Task: estimate the DD-RSH-CAM result for a zinc-on-sulfur antisite in ordered Mg0.5Zn0.5S (P-4m2).
Answer: ε(4+/3+) − Ev 0.97 eV, Ec − ε(4+/3+) 3.75 eV, ε(3+/2+) − Ev 0.98 eV, Ec − ε(3+/2+) 3.73 eV, ε(2+/+) − Ev 2.89 eV and Ec − ε(2+/+) 1.82 eV